Simulation summary

When OPb2Zr6(001) (P4/mnc, tetragonal) (top layer Zr4O, then Zr2Pb2) is calculated with r2SCAN, the work function is 3.82 eV.
When C4HfMoTa2(010) (C2/m, monoclinic) (t_film = 7.9 Å) is calculated with WC, the work function is 3.94 eV.
When a sheet of Nb2NiS4Se2 (C2/m, monoclinic) (1 ML) is calculated with PBEsol, the work function is 5.40 eV.
We ran r2SCAN on B2Ni5Zr(100) (Immm, orthorhombic) (t_film = 8.4 Å) and found that its work function is 4.43 eV.
We ran r2SCAN on the (10-12) surface of TmPt3Ga2 (P63/mmc) and found that its work function is 3.79 eV.
When MoRhZr6(100) (I4/mmm, tetragonal) (t_film = 7.0 Å) is calculated with r2SCAN, the work function is 3.95 eV.
We ran r2SCAN on CsCl-type HfRh(110) and found that its work function is 4.02 eV.
When GaMg2Pd2(010) (C2/c, monoclinic) is calculated with r2SCAN, the work function is 4.09 eV.
When Co2Ni3Pd2(010) (Imm2, orthorhombic) (t_film = 8.8 Å) is calculated with PBEsol, the work function is 4.92 eV.
When Ca3Zn(100) (Pnma, orthorhombic) (t_film = 11.8 Å) is calculated with r2SCAN, the work function is 2.76 eV.
When the (101) surface of Cd2SnGeAs4 (I-4) (ending in Cd over As and Cd) is calculated with r2SCAN+rVV10, the work function is 3.28 eV.
When La2Mg5Y(110) (I4/mmm, tetragonal) (t_film = 10.3 Å) is calculated with r2SCAN, the work function is 3.45 eV.